| Formula | Space group | Functional | Result |
|---|---|---|---|
| rock-salt KI | - | DFT (r2SCAN) | unit cell volume 356.8 Å³; number of formula units Z 4 |
| RhPtRuAl3 | P4mm | DFT (PBE) | unit cell volume 83.17 Å³; number of atoms in the cell 6 |
| P2O5 | C2/m | r2SCAN+rVV10 | unit cell volume 342.7 Å³; number of atoms in the cell 28 |
| NaHfF5 | C2/c | DFT (r2SCAN) | cell volume V 458.1 Å³; number of atoms in the cell 28 |